crystal & symmetry & case & method & remark & result \\
\hline
C$_{16}$H$_{14}$CuIN$_2$S$_3$ & P$\bar{1}$ & self-trapped hole (STH) & r2SCAN+rVV10 & - & self-trapping energy 0.16 eV; energy level above the valence band maximum 0.33 eV; lattice distortion energy 0.17 eV \\
PtF$_4$ & Fdd2 & self-localized electron & r2SCAN meta-GGA & - & self-trapping energy 0.37 eV; energy level below the conduction band minimum 0.87 eV; lattice distortion energy 0.50 eV; activation energy for hopping 0.16 eV \\
rhombohedral Al$_4$C$_3$ & - & self-trapped hole (STH) & r2SCAN meta-GGA & no self-trapped carrier was found & self-trapping energy 0.00 eV \\
RuSi$_4$P$_4$ & P1 & self-trapped hole (STH) & r2SCAN meta-GGA & no self-trapped carrier was found & self-trapping energy 0.00 eV \\
GaAlSb2 & I-42d & self-trapped hole & r2SCAN+rVV10 & no self-trapped carrier was found & self-trapping energy 0.00 eV \\
In$_2$AlAs$_3$ & I$\bar{4}$m2 & self-localized electron & r2SCAN+rVV10 & no self-trapped carrier was found & self-trapping energy 0.00 eV \\
Y$_3$ScO$_6$ & Cmc2$_1$ & self-trapped hole (STH) & r2SCAN meta-GGA & - & self-trapping energy 0.55 eV; energy level above the valence band maximum 1.84 eV; lattice distortion energy 1.29 eV; activation energy for hopping 0.03 eV \\
Ca$_4$MgSi$_2$N$_6$ & Fddd & self-localized electron & r2SCAN meta-GGA & no self-trapped carrier was found & self-trapping energy 0.00 eV \\